With r2SCAN, we obtain for tetragonal Li5Al3Si2P2 (P-4m2) (temperature: 300, carriers: holes, doping: 19) an AMSET hole mobility along the second-best axis at room temperature of 244 cm² V⁻¹ s⁻¹, a relative contribution of polar optical phonons to hole scattering in the pure crystal at room temperature of 74 %, a 1/τ_POP (holes, pure crystal, 300 K) of 18.0 per ps, a μh (p = 10¹⁹ cm⁻³, 300 K, AMSET) of 126 cm² V⁻¹ s⁻¹, an electrical conductivity σ computed with AMSET for 10¹⁹ cm⁻³ hole doping at room temperature of 202 S/cm and a hole deformation potential of 3.6 eV.